Simulation summary

When RbRhO2 (R-3m) is calculated with r2SCAN, the unit cell volume (hexagonal axes, Z = 3) is 162.8 Å³.
We ran r2SCAN on Y₃Pt₄Ge₆ (P2₁/m) and found that its volume of the unit cell (Z = 2) is 494.5 Å³.
We ran HSE06 on MoW₃ (Immm) and found that its conventional cell volume is 125.8 Å³, its number of formula units Z is 2 and its volume per atom is 15.72 Å³.
When LuSbO₄ (P2/c) is calculated with r2SCAN, the unit-cell volume (12 atoms) is 149.2 Å³.
When MnVCo6Si4 (C2/m) is calculated with r2SCAN, the conventional cell volume (24 atoms) is 262.0 Å³.
We ran PET-OMAD-S (machine-learned potential) on B2 CsI and found that its cell volume (2 atoms) is 91.25 Å³.
When CaZnOS (P6₃mc) is calculated with r2SCAN, the unit cell volume (8 atoms) is 138.1 Å³.
When TaCoCu (Cmcm) is calculated with PET-OMat-S (machine-learned potential), the unit cell volume (24 atoms) is 316.7 Å³.
We ran PBE on Ce₂Mo₂C₃ (C2/m) and found that its cell volume is 213.5 Å³ and its number of atoms in the cell is 14.
When CdIn₂GeBi₄ (I4̄2m) is calculated with PBEsol, the unit cell volume (Z = 2) is 572.7 Å³ and the volume per atom is 35.79 Å³.
When ordered Rb₀.₅K₂.₅Bi (P3m1) is calculated with r²SCAN+rVV10, the unit-cell volume (8 atoms) is 360.6 Å³.
When C2H2NI (Cm) is calculated with r²SCAN+D4, the volume of the unit cell (Z = 4) is 391.2 Å³.
We ran r2SCAN on Ti₃Pt₂NiSi₃ (P3m1) and found that its conventional cell volume is 144.1 Å³, its number of formula units Z is 1 and its volume per atom is 16.01 Å³.
When Sr2Zn2SbP3 (Imm2) is calculated with r2SCAN, the conventional cell volume is 361.3 Å³ and the number of atoms in the cell is 16.
When hexagonal Ag₂O (P3̄m1) is calculated with PBEsol, the unit cell volume (Z = 1) is 41.02 Å³ and the volume per atom is 13.67 Å³.
When Cd₂Sn₂SbAs₃ (C2) is calculated with r²SCAN+rVV10, the conventional cell volume is 471.7 Å³ and the number of formula units Z is 2.
When Zr₂CdN (Cmcm) is calculated with HSE06, the cell volume V (16 atoms) is 270.9 Å³.
We ran rVV10 on ordered GaTe₀.₅S₀.₅ (C2/m) and found that its volume of the conventional unit cell is 442.3 Å³ and its number of atoms in the cell is 16.
We ran MACE-MPA-0+D3(BJ) (machine-learned potential) on CdHgS₂ (I4̄2d) and found that its volume of the conventional unit cell is 411.1 Å³ and its number of formula units Z is 4.
We ran MACE-MPA-0+D3(BJ) (machine-learned potential) on ordered Si₀.₅Ge₀.₅S₂ (I4₁/a) and found that its conventional cell volume is 510.1 Å³ and its number of atoms in the cell is 24.
We ran PBEsol on Li₃TaO₄ (I4̄2m) and found that its unit-cell volume (Z = 2) is 181.4 Å³.
We ran PBEsol on HgGa₂Se₂ (C2/m) and found that its volume of the unit cell (10 atoms) is 262.8 Å³.
We ran PBE on SiGe (R3̄m) and found that its conventional cell volume (hexagonal axes) is 263.7 Å³ and its number of formula units Z is 6.
When hcp Ar (P63/mmc) is calculated with r²SCAN+D4, the unit cell volume (2 atoms) is 75.21 Å³.
When Li₂Ni₃RuO₈ (Cm) is calculated with r²SCAN+U, the volume of the conventional unit cell is 275.2 Å³ and the number of formula units Z is 2.
We ran PET-MAD-S 1.6 (machine-learned potential) on InGaAlSb3 (I4mm) and found that its cell volume V (Z = 2) is 323.1 Å³ and its volume per atom is 26.92 Å³.
We ran r2SCAN on KRb₃Mg₄Bi₄ (I4mm) and found that its unit cell volume is 851.4 Å³, its number of formula units Z is 2 and its volume per atom is 35.48 Å³.
When CsInTe₂ (C2/c) is calculated with revTPSS, the cell volume is 2833 Å³ and the number of formula units Z is 16.
We ran optB88-vdW on B19 TiPd (Pmma) and found that its volume of the conventional unit cell (4 atoms) is 62.71 Å³.
We ran r2SCAN on Ba2BeF6 (C2/c) and found that its unit cell volume (36 atoms) is 571.7 Å³.
When VSi₂O₆ (Pbca) is calculated with r²SCAN+U, the cell volume V is 812.2 Å³ and the number of atoms in the cell is 72.
We ran EAM (force field) on C11b Ti₂Pd and found that its cell volume V (6 atoms) is 103.0 Å³.